- K2PbBiSb (Ima2): rev-vdW-DF2 unit cell volume (20 atoms) 866.9 Å³, volume per atom 43.35 Å³
- Ca3Zn (Pm-3m): PET-OMat-S (machine-learned potential) unit cell volume 130.4 Å³, number of formula units Z 1
- Pb2TeCl2 (P-3m1): r²SCAN unit cell volume 158.4 Å³, number of formula units Z 1
- Ti6O (P-31m): GFN1-xTB (tight binding) unit cell volume 110.8 Å³, number of formula units Z 1
- Mg3Zr (P4/mmm): DFT-LDA unit cell volume (Z = 1) 83.63 Å³, volume per atom 20.91 Å³
- NiBe4Ge (F-43m): r²SCAN unit cell volume (24 atoms) 224.4 Å³
- SrCaPdAu (F-43m): r²SCAN unit cell volume (Z = 4) 393.9 Å³, volume per atom 24.62 Å³
- Cd8SeTe7 (Pmm2): SevenNet-0 (machine-learned potential) unit cell volume 569.4 Å³, number of atoms in the cell 16, volume per atom 35.59 Å³
- Sc6NiTe2 (P-62m): r²SCAN+rVV10 unit cell volume 192.8 Å³, number of atoms in the cell 9
- rhombohedral BiAlO3: r²SCAN unit cell volume (hexagonal axes) 333.9 Å³, number of formula units Z 6
- Zn2AsBr (Pbam): r²SCAN+rVV10 unit cell volume 383.8 Å³, number of atoms in the cell 16
- La4PtGa3 (Pmm2): r²SCAN+rVV10 unit cell volume 213.8 Å³, number of formula units Z 1
- Ba4Bi7Sb (P2/m): GGA-PBEsol unit cell volume (12 atoms) 416.2 Å³
- antifluorite Mg2Pb: optB88-vdW unit cell volume (Z = 4) 326.0 Å³
- Cu3Au-type TiZn3: RPBE unit cell volume (4 atoms) 62.23 Å³
- Ta7Li6 (R-3m): GGA-PBEsol unit cell volume (hexagonal axes) 607.7 Å³, number of atoms in the cell 39
- Ga6AlAsSb6 (R3m): PET-OMAD-S (machine-learned potential) unit cell volume (hexagonal axes, 42 atoms) 1166 Å³
- Cd4SSe2Te (Pm): PET-MAD-S 1.6 (machine-learned potential) unit cell volume (8 atoms) 235.3 Å³
- BaSi (Cmcm): r²SCAN unit cell volume 252.9 Å³, number of atoms in the cell 8
- zinc-blende CuCl (F-43m): r²SCAN-L unit cell volume 155.0 Å³, number of formula units Z 4
- TaTi2Co9 (P-3m1): r²SCAN+rVV10 unit cell volume (Z = 1) 134.3 Å³
- YNiInSi2 (I-4m2): HSE unit cell volume 175.1 Å³, number of atoms in the cell 10
- Zn2SnGeN4 (Pc): PET-MAD-S 1.6 (machine-learned potential) unit cell volume 198.4 Å³, number of formula units Z 2, volume per atom 12.40 Å³
- POCl3 (Pmn2_1): r²SCAN+D3(BJ) unit cell volume 275.3 Å³, number of formula units Z 2
- LaTbSbS (R3m): rev-vdW-DF2 unit cell volume (hexagonal axes, 12 atoms) 326.8 Å³, volume per atom 27.23 Å³
- BaB8O6 (C2/m): r²SCAN unit cell volume (30 atoms) 333.3 Å³
- Ti5Fe4Ni (P4/mmm): HSE unit cell volume 127.5 Å³, number of atoms in the cell 10
- LaRhAl2 (Cmcm): r²SCAN unit cell volume (16 atoms) 330.7 Å³, volume per atom 20.67 Å³
- Cs2KYCl6 (Fm-3m): r²SCAN+rVV10 unit cell volume (Z = 4) 1358 Å³
- Pb5SSe2Te2 (Imm2): GGA-PBEsol unit cell volume (20 atoms) 597.6 Å³
- beta1-NiZn (P4/mmm): GGA-PBEsol unit cell volume (Z = 1) 22.99 Å³, volume per atom 11.50 Å³
- LiNaZnS2 (C2/c): r²SCAN unit cell volume 435.8 Å³, number of formula units Z 4